Calculated properties

Within r2SCAN+rVV10, In8La3Li3 (Immm, no. 71) is found to have a rigidity modulus of 35 GPa and an elastic modulus of 85 GPa.
Within r²SCAN, ordered BaIn0.75Al0.25 (Pmm2, no. 25) is found to have an average Bader charge of Ba of 1.14 e, an average Bader charge of In of -1.21 e and an average Bader charge of Al of -0.94 e.
B12Ba8Ga10O41 (P-1, no. 2) was studied in r²SCAN, where its energy above the hull (EAH) equals 0.0 meV per atom, its cohesive energy of the solid equals 5.96 eV per atom and its density equals 4.49 g/cc.
SbO2H5Cl6 (C2/c) was studied in r2SCAN+rVV10, where its elastic tensor component C46 equals -1.2 GPa.
IrRhW2 (P4/mmm, no. 123) was studied in HSE, where its calculated E_gap equals 0.00 eV.
Eu on Pb's site in Pb3ZrTi2O9 (Pmm2) (site 1a at 0 0 0) was studied in r2SCAN with HSE06 band edges, where its zero-phonon transition energy for hole capture by the q = 0 defect equals 1.72 eV, its lattice relaxation energy for hole capture by the 0 charge state equals 0.57 eV, its classical hole capture barrier from the configuration coordinate diagram (initial charge 0) equals 0.57 eV and its emission peak energy for radiative hole capture in charge state 0 equals 1.14 eV.
Within r²SCAN, Fe3GaN (R-3m, no. 166) is found to have a density of states at the Fermi energy of 0.19 per eV per atom.
Within PET-OMat-S (machine-learned potential), CeP2Rh2Y (Pc, no. 7) is found to have a shear modulus (VRH average) of 36.24 GPa, a VRH Young's modulus of 99.55 GPa, a max. Γ phonon freq. (computed cell) of 357.3 cm-1, an excess enthalpy over a mechanical mixture of I41md YRhP and I41md CeRhP of 3.551 meV per atom, a ν_VRH of 0.374 and a longitudinal acoustic velocity (polycrystalline average) of 4.982 km s⁻¹.
Within r2SCAN+U, Na-ordered P2-Co2NaO4 (Pmmn, no. 59) is found to have a valence-band separation E_v1 − E_v2 within the VBM spin channel of 0.00 eV.
Lu2PbSe4 (Pnma, no. 62) was studied in r2SCAN+rVV10, where its calculated lowest direct energy gap with spin–orbit effects equals 1.80 eV.
Within r2SCAN+rVV10, PtSe2(0001) on Bi2Te3(0001) is found to have a closest atomic contact across the interface of 3.47 angstrom.
Within r²SCAN, GeLaRh2Sn (P4/nmm, no. 129) is found to have an elastic tensor component C11 of 185 GPa, an elastic tensor component C12 of 90.0 GPa, an elastic tensor component C13 of 114 GPa, an elastic tensor component C33 of 178 GPa, an elastic tensor component C44 of 50.2 GPa and an elastic tensor component C66 of 53.1 GPa.